Computed values

Q: What does r²SCAN give for Sc3HfZn4 (P4/mmm)?
A: The unit cell volume is 145.9 Å³ and the number of atoms in the cell is 8.

Task: estimate the HSE result for SnAu2SbBi2 (Cm) (remark: doubtful: it relaxed to a cell whose proportions differ from the given one's by over 8%).
Answer: unit cell volume (Z = 2) 333.5 Å³

Task: estimate the LDA result for Fe4Co3Pd (Im-3m).
Answer: unit cell volume 180.2 Å³ and number of formula units Z 2

Task: estimate the r²SCAN+rVV10 result for the zirconium thallium phosphide Zr₃Tl₂P₂ (P-3m1).
Answer: unit cell volume (Z = 1) 153.7 Å³ and volume per atom 21.95 Å³

Q: What does PET-MAD-S 1.6 (machine-learned potential) give for tungsten diarsenide (WAs₂) (Cmc2₁)?
A: The unit cell volume (Z = 4) is 206.4 Å³.

Q: What does r²SCAN+rVV10 give for VNi5 (Cmmm)?
A: The unit cell volume is 127.2 Å³ and the number of atoms in the cell is 12.

Q: What does r²SCAN+SOC give for the Th-Al compound ThAl (Cmcm)?
A: The unit cell volume (Z = 4) is 214.2 Å³.

Task: estimate the GGA-PBEsol result for the radium zinc tungsten oxide Ra₂ZnWO₆ (Fm-3m).
Answer: unit cell volume (Z = 4) 552.0 Å³

Q: What does HSE give for the zirconium boride Zr₃B₄ (Immm)?
A: The unit cell volume is 168.1 Å³ and the number of formula units Z is 2.

Q: What does r²SCAN give for Ba2S3 (I41md)?
A: The unit cell volume (20 atoms) is 582.3 Å³ and the volume per atom is 29.11 Å³.

Q: What does r²SCAN give for the Ti-Ir compound Ti₂Ir (I4/mmm)?
A: The unit cell volume (Z = 2) is 91.44 Å³ and the volume per atom is 15.24 Å³.

Q: What does vdW-DF-cx give for CdI2-type VCl2 (P-3m1)?
A: The unit cell volume is 61.29 Å³, the number of atoms in the cell is 3 and the volume per atom is 20.43 Å³.

Task: estimate the HSE result for the cadmium zinc selenide Cd₂ZnSe₃ (Cm).
Answer: unit cell volume 324.0 Å³ and number of formula units Z 2

Task: estimate the r²SCAN+U+rVV10 result for Y2BiNiO6 (P1).
Answer: unit cell volume (60 atoms) 811.2 Å³

Task: estimate the HSE result for the indium aluminum telluride InAlTe₂ (I4/mcm).
Answer: unit cell volume 493.9 Å³ and number of formula units Z 4

Task: estimate the AM05 result for Cd4S3Se (Amm2).
Answer: unit cell volume 408.5 Å³, number of atoms in the cell 16 and volume per atom 25.53 Å³

Q: What does HSE06+D3 give for the lanthanum bismuth sulfide LaBiS₃ (P2₁/m)?
A: The unit cell volume (20 atoms) is 471.6 Å³ and the volume per atom is 23.58 Å³.

Q: What does r²SCAN+rVV10 give for MnP-type palladium monogermanide?
A: The unit cell volume is 127.5 Å³, the number of formula units Z is 4 and the volume per atom is 15.94 Å³.

Task: estimate the r²SCAN+U result for Mg3Al2O6 (C2/m).
Answer: unit cell volume (Z = 2) 202.6 Å³

Task: estimate the r²SCAN result for HfPdBi (P-62m).
Answer: unit cell volume 187.6 Å³ and number of atoms in the cell 9

Task: estimate the LDA result for the zinc silicide Zn₂Si (Fm-3m).
Answer: unit cell volume (Z = 4) 190.0 Å³ and volume per atom 15.83 Å³

Q: What does MS-PBEl give for VO (P4/nmm)?
A: The unit cell volume is 35.94 Å³ and the number of atoms in the cell is 4.

Q: What does MACE-MPA-0+D3(BJ) (machine-learned potential) give for ordered InTe₀.₅Se₀.₅ (R3m)?
A: The unit cell volume (hexagonal axes) is 388.2 Å³ and the number of atoms in the cell is 12.

Task: estimate the HSEsol result for Na2CdSiSe3S (Cm).
Answer: unit cell volume (16 atoms) 360.4 Å³